Simulation summary

CoVAl in I4mm | LDA (remark: doubtful: it includes the strain energy of another functional's geometry) | formation energy -0.36 eV/atom
NbCu in P4/mmm, #123 | r2SCAN | formation energy 0.08 eV/atom